First-principles data

## CaIr2BP [I4mm]
PET-OMat-S (machine-learned potential) results
elastic tensor component C44: 60.20 GPa
Poisson's ratio (Voigt–Reuss–Hill average): 0.165
speed of sound (longitudinal, polycrystalline): 4.151 km s⁻¹
S-wave velocity of the polycrystalline material: 2.631 km s⁻¹
θ_D from the mean sound velocity: 344.4 K

## BaYCuS3 [Cmcm, No. 63]
DFT (r2SCAN) results
bulk modulus K: 58 GPa

## cubic dititanium carbide
DFT-PBEsol results
ΔH_f: -0.72 eV atom⁻¹

## Hf2Ti3C4 [C2/m, No. 12]
DFT (r2SCAN) results
DOS at E_F with SOC: 0.26 per eV per atom
cohesion energy calculated with SO coupling: 7.21 eV atom⁻¹